Simulation summary

crystal; space group; method; result
Na3SbO3; I-43m; r²SCAN; "Bader partial charge averaged over Na sites 0.86 e; Bader partial charge averaged over Sb sites 1.68 e; Bader partial charge averaged over O sites -1.42 e"
Ca2BiCrO6; Cmc21; r²SCAN+U; "Bader partial charge averaged over Ca sites 1.62 e; Bader partial charge averaged over Bi sites 1.91 e; Bader partial charge averaged over Cr sites 2.06 e; Bader partial charge averaged over O sites -1.20 e"
RuIr; Pmma; r²SCAN; "Bader partial charge averaged over Ru sites 0.26 e; Bader partial charge averaged over Ir sites -0.26 e"
CaY2Se4; Cmcm; r²SCAN+rVV10; "Bader partial charge averaged over Ca sites 1.53 e; Bader partial charge averaged over Y sites 1.97 e; Bader partial charge averaged over Se sites -1.37 e"
Sr2Cu5Au12; R-3m; r²SCAN; "Bader partial charge averaged over Sr sites 1.49 e; Bader partial charge averaged over Cu sites 0.29 e; Bader partial charge averaged over Au sites -0.37 e"
Sr3Pd7Si2; R-3m; r²SCAN; "Bader partial charge averaged over Sr sites 1.35 e; Bader partial charge averaged over Pd sites -0.80 e; Bader partial charge averaged over Si sites 0.77 e"
CaMnSb2; P4/nmm; r²SCAN+rVV10; "Bader partial charge averaged over Ca sites 1.41 e; Bader partial charge averaged over Mn sites 0.59 e; Bader partial charge averaged over Sb sites -1.00 e"
UCl2F2; C2/m; r²SCAN+rVV10; "Bader partial charge averaged over U sites 2.63 e; Bader partial charge averaged over Cl sites -0.63 e; Bader partial charge averaged over F sites -0.68 e"
FeCrO2Cl2; Pmm2; r²SCAN+U+rVV10; "Bader partial charge averaged over Fe sites 1.84 e; Bader partial charge averaged over Cr sites 1.81 e; Bader partial charge averaged over O sites -1.24 e; Bader partial charge averaged over Cl sites -0.58 e"
C2H8NO5P; P21/c; r²SCAN+rVV10; "Bader partial charge averaged over C sites 0.52 e; Bader partial charge averaged over H sites 0.44 e; Bader partial charge averaged over P sites 3.66 e; Bader partial charge averaged over O sites -1.41 e; Bader partial charge averaged over N sites -1.19 e"
Mg2HfIn; P4/mmm; r²SCAN; "Bader partial charge averaged over Mg sites 1.40 e; Bader partial charge averaged over Hf sites -0.64 e; Bader partial charge averaged over In sites -2.16 e"
Y2PtGe3; Fmmm; r²SCAN; "Bader partial charge averaged over Y sites 1.75 e; Bader partial charge averaged over Pt sites -1.58 e; Bader partial charge averaged over Ge sites -0.64 e"
LiMgGe; Pmmn; r²SCAN; "Bader partial charge averaged over Li sites 0.85 e; Bader partial charge averaged over Mg sites 1.55 e; Bader partial charge averaged over Ge sites -2.40 e"
Ca3Pd8Au; R3m; r²SCAN; "Bader partial charge averaged over Ca sites 1.40 e; Bader partial charge averaged over Pd sites -0.47 e; Bader partial charge averaged over Au sites -0.44 e"
AgCd3PS6; Cc; r²SCAN; "Bader partial charge averaged over Ag sites 0.46 e; Bader partial charge averaged over Cd sites 0.96 e; Bader partial charge averaged over P sites 1.54 e; Bader partial charge averaged over S sites -0.81 e"
Ge2VF8; P-1; r²SCAN+U+rVV10; "Bader partial charge averaged over Ge sites 1.56 e; Bader partial charge averaged over V sites 2.43 e; Bader partial charge averaged over F sites -0.69 e"
Ti3VZn2; P4/mmm; r²SCAN; "Bader partial charge averaged over Ti sites 0.97 e; Bader partial charge averaged over V sites -0.65 e; Bader partial charge averaged over Zn sites -1.14 e"
Ti4O7; P1; r²SCAN+U; "Bader partial charge averaged over Ti sites 2.23 e; Bader partial charge averaged over O sites -1.27 e"
CaPdZnAl; R3m; r²SCAN; "Bader partial charge averaged over Ca sites 1.42 e; Bader partial charge averaged over Pd sites -2.15 e; Bader partial charge averaged over Zn sites -0.55 e; Bader partial charge averaged over Al sites 1.28 e"
Sr2FeAlO5; Cmc21; r²SCAN+U; "Bader partial charge averaged over Sr sites 1.59 e; Bader partial charge averaged over Fe sites 1.81 e; Bader partial charge averaged over Al sites 2.55 e; Bader partial charge averaged over O sites -1.51 e"
CaY4Si3O13; P63; r²SCAN; "Bader partial charge averaged over Ca sites 1.63 e; Bader partial charge averaged over Y sites 2.30 e; Bader partial charge averaged over Si sites 3.30 e; Bader partial charge averaged over O sites -1.59 e"
ZnRuTaO6; P42nm; r²SCAN; "Bader partial charge averaged over Zn sites 1.44 e; Bader partial charge averaged over Ru sites 2.20 e; Bader partial charge averaged over Ta sites 3.03 e; Bader partial charge averaged over O sites -1.11 e"
Ti2NiIrCu2Al2; P-4m2; r²SCAN; "Bader partial charge averaged over Ti sites 1.43 e; Bader partial charge averaged over Ni sites -1.70 e; Bader partial charge averaged over Ir sites -2.79 e; Bader partial charge averaged over Cu sites -0.81 e; Bader partial charge averaged over Al sites 1.63 e"
Ca2Mo3O8; P-1; r²SCAN+U; "Bader partial charge averaged over Ca sites 1.64 e; Bader partial charge averaged over Mo sites 2.30 e; Bader partial charge averaged over O sites -1.27 e"
Ba2PdPt2; Immm; r²SCAN; "Bader partial charge averaged over Ba sites 1.23 e; Bader partial charge averaged over Pd sites -0.54 e; Bader partial charge averaged over Pt sites -0.96 e"
FeRu3Ga2; P4/mmm; r²SCAN; "Bader partial charge averaged over Fe sites 0.58 e; Bader partial charge averaged over Ru sites -0.55 e; Bader partial charge averaged over Ga sites 0.53 e"
BaSrAl2Ge2; P-3m1; r²SCAN; "Bader partial charge averaged over Ba sites 1.12 e; Bader partial charge averaged over Sr sites 1.35 e; Bader partial charge averaged over Al sites 1.07 e; Bader partial charge averaged over Ge sites -2.30 e"
Mg4Rh7As6; Im-3m; r²SCAN; "Bader partial charge averaged over Mg sites 1.65 e; Bader partial charge averaged over Rh sites -0.58 e; Bader partial charge averaged over As sites -0.43 e"
Y6CSe5; C2/m; r²SCAN; "Bader partial charge averaged over Y sites 1.72 e; Bader partial charge averaged over C sites -2.52 e; Bader partial charge averaged over Se sites -1.56 e"
Zr3N2; P-3m1; r²SCAN; "Bader partial charge averaged over Zr sites 1.30 e; Bader partial charge averaged over N sites -1.94 e"
hcp gadolinium metal; -; r²SCAN; Bader partial charge averaged over Gd sites 0.00 e
YPt4Ga2; P42/mnm; r²SCAN; "Bader partial charge averaged over Y sites 1.87 e; Bader partial charge averaged over Pt sites -0.77 e; Bader partial charge averaged over Ga sites 0.60 e"